At the r2SCAN+D4 level, I-AuBr shows a m_h* along the heaviest direction of 2.69 m₀, a DOS effective mass m_d* for holes of 1.20 m₀, a separation ΔE between the top valence band and the next lower band at the hole band edge of 0.56 eV and a minimum splitting between the top two valence bands near the VBM of 0.47 eV.
At the DFT-PBE level, FeZn [P4/mmm] shows a formation enthalpy of 0.00 eV/atom.
At the r2SCAN+rVV10 level, RbZn4AsP2 [P4/mmm] shows a magnetization M of 0.00 μB per atom.
According to DFT (r2SCAN), KCaZr2F11 [Immm] has a mean atomic volume of 15.3 Å3/atom.
According to PBE+D3(BJ), a sheet of MoReS4 [Pmma] (1 layer) has a cleavage energy of 0.58 J m⁻².
According to PET-MAD-S 1.6 (machine-learned potential), rock-salt MgSe [Fm-3m] has a mean atomic volume of 20.5 Å3/atom.
At the r2SCAN+rVV10 level, Cu3TeI [Pmm2] shows an electron effective mass for density of states calculations of 0.21 m₀, an electron effective mass in the lightest direction of 0.15 m₀, a heaviest principal electron mass of 0.37 m₀, a CB to CB+1 separation ΔE at the CBM k-point of 2.05 eV, a DOS effective mass m_d* for holes of 1.77 m₀ and a hole effective mass in the lightest direction of 0.23 m₀.
According to PET-OMAD-S (machine-learned potential), In [I4/mmm] (+1% biaxial strain in the (001) plane) (remark: doubtful) has an elastic strain energy of 0.022 meV per atom and an average in-plane stress (σ_xx + σ_yy)/2 (tensile > 0) of 0.153 GPa.